First-principles data

formula & symmetry & method & result \\
\hline
CuAg$_2$SbS$_4$ & I$\bar{4}$2m, No. 121 & r2SCAN+SOC & unit cell volume (Z = 2) 357.8 Å³; volume per atom 22.36 Å³ \\
Ti$_2$SrBaO$_6$ & R3m, No. 160 & DFT (PBE) & unit cell volume (hexagonal axes, 30 atoms) 385.3 Å³; volume per atom 12.84 Å³ \\
BGO (Bi$_4$Ge$_3$O$_{12}$) & - & DFT (LDA) & unit cell volume 1112 Å³; number of formula units Z 4; volume per atom 14.63 Å³ \\
zincblende ZnS & - & DFT (PBE) & unit cell volume (Z = 4) 161.0 Å³ \\